MgTe (space group R-3m), absolute temperature 300 K by r²SCAN+rVV10 => lattice contribution to the thermal conductivity along a within one grain of size 100 nm 5.0 W m⁻¹ K⁻¹, b-axis lattice thermal conductivity of a single 100 nm grain 5.0 W m⁻¹ K⁻¹, κL along c in a single 100 nm grain 0.81 W m⁻¹ K⁻¹
Ir2S3 (space group Pbcn), at 600 K by DFT (r2SCAN) => lattice contribution to the thermal conductivity along a within one grain of size 100 nm 6.0 W m⁻¹ K⁻¹, b-axis lattice thermal conductivity of a single 100 nm grain 8.2 W m⁻¹ K⁻¹, κL along c in a single 100 nm grain 8.2 W m⁻¹ K⁻¹